When a self-trapped hole (STH) in Rb$_{2}$Zn$_{2}$AsP (P$\bar{6}$m2, #187) is calculated with r2SCAN+rVV10 (remark: no self-trapped carrier was found), the self-trapping energy is 0.00 eV.